Cr2Fe5SiB2 (P4/mbm) | r2SCAN meta-GGA | unit cell volume: 198.8 Å³ | number of atoms in the cell: 20 | volume per atom: 9.940 Å³
Sc3PO7 (R3m) | DFT-LDA | unit cell volume (hexagonal axes, 33 atoms): 417.6 Å³
Cu3TaAs2I2 (Imm2) | DFT (PBEsol) | unit cell volume (Z = 4): 772.1 Å³
AlB3N3P (Pmm2) | PBE+D3(BJ) | unit cell volume: 91.79 Å³ | number of formula units Z: 1
In4P3Sb (Amm2) | WC | unit cell volume: 439.7 Å³ | number of atoms in the cell: 16
Pt6GaBi (P4/mmm) | r2SCAN meta-GGA | unit cell volume: 130.7 Å³ | number of atoms in the cell: 8
Sc4GeTe3 (Pm-3m) | DFT-LDA | unit cell volume: 181.2 Å³ | number of formula units Z: 1 | volume per atom: 22.65 Å³
Al2S3 (R-3c) | HSE06 hybrid DFT | unit cell volume (hexagonal axes): 512.1 Å³ | number of formula units Z: 6